Calculated properties

Formula; Symmetry; Case; Functional; Average surface energy [J/m²]; Average of the principal surface stresses (mean of both faces, tension positive) [N/m]
Sn3Ca; Pm-3m, cubic; (1 0 0) surface plane, top layer CaSn, then 2 Sn and, on the other side, top layer 2 Sn, then CaSn; DFT (r2SCAN); 0.54; 1.0
Al8Cr4Nd; I4/mmm, tetragonal; (1 0 1) surface plane, top layer Al, then Al and Cr2Al2 and, on the other side, top layer NdCr2Al2, then Al; DFT (r2SCAN); 1.59; 0.5